{"compound": "Ga3In2As4Sb", "space_group": "Cm, monoclinic", "method": "DFT-HSE06", "CBM effective mass [m_e]": 0.04}
{"compound": "K2Ni2ZrS4", "space_group": "P-1, triclinic", "method": "DFT-r2SCAN", "energy separation to the next valence band of the same spin [eV]": 0.30}